DFT results

1. La$_{8}$PTe$_{4}$S$_{3}$ [R$\bar{3}$m]: r2SCAN+rVV10 reflectance at 450 nm 21 %, reflectance at 550 nm 15 %, reflectance at 633 nm 19 %, reflectance at 650 nm 25 %
2. KCu3O2 [P-3m1]: r2SCAN+rVV10 average volume per atom 17.3 Å3/atom
3. ordered Hf$_{0.625}$Zr$_{0.375}$ [Pmm2]: r²SCAN DOS at the Fermi level (SOC included) 0.70 per eV per atom, cohesive energy with SOC 5.85 eV per atom
4. TiGe [Pnma]: HSE N(E) within ~0.2 eV of E$_{F}$ 0.187 states/eV per atom